Computed values

PNO (Cc) ((001) biaxial strain, ε = -1.5%) was studied in r2SCAN, where its first-shell N bond distance (max.) equals 1.555 Å and its out-of-plane strain ε$_⊥$ for the (001) orientation equals 0.923 %.